[r2SCAN meta-GGA] Sn4Au3 (C2/m): mean Bader charge (Au) = -0.80 e, mean Bader charge (Sn) = 0.60 e